Calculations on Mg₂CoV₂O₈ (Cmce) (T/K = 600) with r²SCAN+U yield a phonon frequency below which 50% of the heat is carried of 80 1/cm and a phonon frequency below which 90% of the heat is carried of 221 1/cm.

With r²SCAN+rVV10, we obtain for CsBeCl3 (C2/m) (at 300 K) a phonon frequency below which 50% of the heat is carried of 26 1/cm and a phonon frequency below which 90% of the heat is carried of 80 1/cm.

Calculations on P-Cu₂WS₄ (T/K = 300) with r²SCAN+rVV10 yield a phonon frequency below which 50% of the heat is carried of 44 1/cm and a phonon frequency below which 90% of the heat is carried of 108 1/cm.

Calculations on MgSi(BO₃)₂ (R3̄) (T/K = 300) with r²SCAN yield a phonon frequency below which 50% of the heat is carried of 161 1/cm and a phonon frequency below which 90% of the heat is carried of 343 1/cm.

Calculations on CuInW₂O₈ (C2/c) (T/K = 600) with r²SCAN yield a phonon frequency below which 50% of the heat is carried of 56 1/cm and a phonon frequency below which 90% of the heat is carried of 363 1/cm.

With r²SCAN, we obtain for Ca2LuRuO6 (P21/c) (at 600 K) a phonon frequency below which 50% of the heat is carried of 57 1/cm and a phonon frequency below which 90% of the heat is carried of 201 1/cm.

With r²SCAN, we obtain for Sr3Al3NbSi2O14 (P321) (at 600 K) a phonon frequency below which 50% of the heat is carried of 69 1/cm and a phonon frequency below which 90% of the heat is carried of 444 1/cm.

With r²SCAN, we obtain for thoreaulite (SnTa₂O₆) (T/K = 300) a phonon frequency below which 50% of the heat is carried of 51 1/cm and a phonon frequency below which 90% of the heat is carried of 289 1/cm.

Calculations on Al₂V₂O₇ (C2/c) (T/K = 600) with r²SCAN+U yield a phonon frequency below which 50% of the heat is carried of 103 1/cm and a phonon frequency below which 90% of the heat is carried of 460 1/cm.

Calculations on Li3PS4 (Pmn21) (at 300 K) with r²SCAN yield a phonon frequency below which 50% of the heat is carried of 48 1/cm and a phonon frequency below which 90% of the heat is carried of 124 1/cm.

Calculations on Zn3Al2SeS5 (R3) (at 600 K) with r²SCAN yield a phonon frequency below which 50% of the heat is carried of 40 1/cm and a phonon frequency below which 90% of the heat is carried of 77 1/cm.

With r²SCAN+rVV10, we obtain for MgCdSn2P4 (I-4) (at 600 K) a phonon frequency below which 50% of the heat is carried of 38 1/cm and a phonon frequency below which 90% of the heat is carried of 79 1/cm.

Calculations on Sr₂(CN₂)Cl₂ (C2/m) (T/K = 600) with r²SCAN yield a phonon frequency below which 50% of the heat is carried of 57 1/cm and a phonon frequency below which 90% of the heat is carried of 124 1/cm.

With r²SCAN+U, we obtain for MnVF₄ (Cmmm) (T/K = 300) a phonon frequency below which 50% of the heat is carried of 90 1/cm and a phonon frequency below which 90% of the heat is carried of 205 1/cm.

With r²SCAN+rVV10, we obtain for WMoSe₄ (P6̄m2) (T/K = 600) a phonon frequency below which 50% of the heat is carried of 68 1/cm and a phonon frequency below which 90% of the heat is carried of 118 1/cm.

Calculations on Mo₂O₅ (Pmmn) (T/K = 300) with r²SCAN+U+rVV10 yield a phonon frequency below which 50% of the heat is carried of 79 1/cm and a phonon frequency below which 90% of the heat is carried of 330 1/cm.